Q: What does r²SCAN give for KHSeO<sub>3</sub> (No. 2)?
A: The bulk modulus is 24 GPa.

Task: estimate the r²SCAN result for the (111) face of Y<sub>12</sub>Ni<sub>6</sub>Pb (No. 204).
Answer: surface energy 1.14 J/m2

Task: estimate the PET-OMAD-S+D3(BJ) (machine-learned potential) result for P<sub>3</sub>Cl<sub>14</sub>Br (No. 87) (-2% uniaxial strain along [110]).
Answer: energy relative to the unstrained cell 0.236 meV/atom and uniaxial stress, positive in tension -0.149 GPa

Q: What does r²SCAN with HSE06 band edges give for silicon-site indium (InSi) in C40 CrSi<sub>2</sub> (No. 180) (in the growth that favours it most) (remark: further charges may be stable)?
A: The formation energy with Fermi level at valence band top (charge -1) is 3.06 eV.

Q: What does HSE06 + spin-orbit coupling give for hole transport in Hf<sub>2</sub>Ni<sub>2</sub>AlSb (No. 122)?
A: The Seebeck coefficient at 900 K (doping 1e+18 per cm³) is -209 μV/K, the Seebeck coefficient at 900 K (doping 1e+19 per cm³) is 69 μV/K, the Seebeck coefficient at 900 K (doping 1e+20 per cm³) is 365 μV/K and the Seebeck coefficient at 900 K (doping 1e+21 per cm³) is 188 μV/K.

Task: estimate the r²SCAN result for YB<sub>12</sub> on a BAs(001) substrate.
Answer: interface energy 1.59 J/m²

Task: estimate the GGA-PBEsol result for Ti<sub>4</sub>NbCo (No. 123) (+6.75% shear strain between [001] and [100]).
Answer: density of states within about 0.2 eV of the Fermi level 1.154 states/eV per atom, spin polarisation near the Fermi level -0.56 %, energy relative to the unstrained cell 11.74 meV/atom and shear stress 3.393 GPa

Task: estimate the r²SCAN+U+rVV10 result for FeSb2F8 (P-1).
Answer: net moment 0.00 μB/atom

Task: estimate the r²SCAN result for Ag<sub>2</sub>PdF<sub>4</sub> (No. 139) (remark: without LO-TO splitting).
Answer: top optical phonon 503 cm-1

Q: What does r²SCAN give for BaMg<sub>2</sub>Al (No. 63)?
A: The quadrupole coupling size (Mg) is 5.21 MHz, the highest NQR line (Mg) is 1.56 MHz, the field gradient Vzz (Al) is -0.56 ×10²¹ V/m², the field gradient's asymmetry (Al) is 0.70, the quadrupole coupling size (Al) is 1.99 MHz and the highest NQR line (Al) is 0.553 MHz.

Task: estimate the G0W0+BSE result for AgCdPO<sub>4</sub> (No. 82) (on the lattice of NaCdPO4).
Answer: binding energy of the lowest direct exciton 0.864 eV and refractive index at 589 nm with excitons 1.718

Task: estimate the HSE result for BaGaSb (No. 156).
Answer: volume 32.3 Å³/atom